Au3Ga5Y2 in P-4m2, #115
functional: r2SCAN
volume per atom: 19.3 Å^3/atom

CuFePd in C2/m, #12
functional: r2SCAN
average net Bader charge per Fe atom: 0.55 e
average net Bader charge per Pd atom: -0.52 e
average net Bader charge per Cu atom: -0.03 e

Cl6CsIn3K2 in C2/m, #12
functional: r2SCAN+rVV10
modulus of the potassium nuclear quadrupole coupling e²Qq/h: 1.64 MHz
highest NQR transition frequency for K: 0.829 MHz

Al2Ca3Pt7 in R-3m, #166
functional: r2SCAN
interband imaginary permittivity ε″ at 0.5 eV: 77
interband imaginary permittivity ε″ at 0.75 eV: 66
interband imaginary permittivity ε″ at 1 eV: 52
interband imaginary permittivity ε″ at 1.25 eV: 39
interband imaginary permittivity ε″ at 1.5 eV: 25
interband imaginary permittivity ε″ at 2 eV: 21

C16H30N2NiO10 in P-1, #2
functional: r2SCAN+rVV10
formation energy: -0.42 eV per atom

CdHfO3 (cadmium hafnate) in R-3, #148, P = 6 GPa
functional: HSEsol
calculated band-gap energy: 4.68 eV

MnFe7 in Im-3m, (211) surface
functional: r2SCAN
surface energy: 2.37 J/m2

InPd2Sc3 in P4/mmm, #123
functional: r2SCAN
remark: metallic, and in good metals electrons carry most of the heat
B/G ratio: 2.50
P-wave velocity V_P: 4.78 km s⁻¹
shear wave velocity: 2.44 km s⁻¹
mean acoustic wave velocity: 2.74 km s⁻¹
T_Debye: 303 K
κ_min: 0.74 W/mK

Hf2O9Sr3Ti in P-3m1, #164, p-type conduction
functional: HSE06+SOC
max. power factor/τ (T = 300 K): 32 ×10¹⁰ W/(m K² s)
max. power factor/τ (T = 600 K): 61 ×10¹⁰ W/(m K² s)
max. power factor/τ (T = 900 K): 79 ×10¹⁰ W/(m K² s)

CoCu in R-3m
functional: EAM (force field)
Hill-averaged shear modulus G_H: 56.54 GPa
Young's modulus E in the Hill approximation: 150.3 GPa
C11: 252.8 GPa
C12: 110.8 GPa
C13: 85.69 GPa
C33: 254.0 GPa

GeNbPd in P63mc, #186, constrained to the HfPdGe lattice
functional: optB86b-vdW
mean density of states in a window of roughly ±0.2 eV centred on E_F: 0.964 states/eV per atom

CaGeN4SiZn in I-4, #82, +2% biaxial strain in (001), no Poisson relaxation
functional: r2SCAN50
calculated direct band gap: 6.555 eV

MnNpO6Sr2 in P21/c, #14
functional: r2SCAN+U
formation energy: -3.13 eV per atom

Mg3FeSi2O8 in Pmc21, at 300 K
functional: r2SCAN+U
upper cut-off frequency enclosing 50% of the integrated spectral thermal conductivity κ(ω) for 100 nm grains: 111 cm^-1
upper cut-off frequency enclosing 90% of the integrated spectral thermal conductivity κ(ω) for 100 nm grains: 235 cm^-1

GaSc in Cmmm, #65
functional: r2SCAN
modulus of rigidity: 46.6 GPa
Young's modulus E: 118 GPa
Poisson ratio (ν): 0.27
density: 5.12 g/cm^3
bulk modulus of elasticity: 84.5 GPa
elastic anisotropy index Aᵁ: 1.0

C15H14O2 in P-1, #2
functional: r2SCAN+rVV10
C 2p electron count per atom (filled states): 2.8
C 2p-band center vs. VBM (occupied states): -4.50 eV
H 1s electron count per atom (filled states): 0.7
H 1s-band center vs. VBM (occupied states): -5.15 eV
O 2p electron count per atom (filled states): 4.4
O 2p-band center vs. VBM (occupied states): -4.09 eV

CoNiO8P2 in P21/m, #11
functional: r2SCAN+U
modulus of rigidity: 56.3 GPa
Young's modulus E: 133 GPa
Poisson ratio (ν): 0.18
density: 3.95 g/cm^3
bulk modulus of elasticity: 69.7 GPa
elastic anisotropy index Aᵁ: 0.42

Br5PuTh in P21/m, #11
functional: r2SCAN+rVV10
formation energy: -1.82 eV per atom

AgGa2Zr2 in C2/m, #12
functional: r2SCAN
reflectance (λ = 450 nm): 43 %
reflectance (λ = 550 nm): 46 %
reflectance (λ = 633 nm): 49 %
reflectance (λ = 650 nm): 50 %

Al8Ga2Pt in C2/m, #12
functional: r2SCAN
ρλ along the worst axis: 19.9 ×10⁻¹⁶ Ω m²

Cr3InSe3 in P63/m, #176
functional: r2SCAN shifted to the HSE06 gap
calculated absorption threshold measured from the band-gap energy: 0.04 eV
threshold energy for direct absorption of 10 per micrometer: 1.72 eV
direct optical absorption coefficient α at λ = 589 nm: 21 per μm
ideal PCE at 0.5 μm absorber thickness (direct transitions only): 31.7 %

CuRhS2 in R-3m
functional: r2SCAN+SOC
remark: The undoped crystal's own electrons and holes change the coefficient by 10 μV/K or more up to 10¹⁸ per cm³ at 600 K and up to 10¹⁹ at 900 K, and the second set's often at heavier doping and lower temperature too. Those values, of which some even have their sign reversed, hang on the gap, and on giving electrons and holes the same relaxation time. r2SCAN usually makes a gap too narrow. HSE06 gives these bands a gap of 1.65 eV
undoped Seebeck coefficient at 600 K: -457 μV K⁻¹
undoped Seebeck coefficient at 900 K: -314 μV K⁻¹

AlK2LiP2 in Ibam, #72, evaluated at temperature T = 300 K
functional: r2SCAN
median MFP of heat-carrying phonons: 27 nm
κ-weighted median phonon speed: 2.9 km s⁻¹
median lifetime of the phonons responsible for heat conduction: 7.6 ps

chalcopyrite-ordered In0.5Ga0.5As, Mg_In defect, at the defect's most favorable μ limit
functional: r2SCAN+rVV10 with HSE06 band edges
defect formation energy ΔH_D,q (q = 0, E_F = E_V): 0.80 eV
defect formation energy ΔH_D,q (q = -1, E_F = E_V): 0.83 eV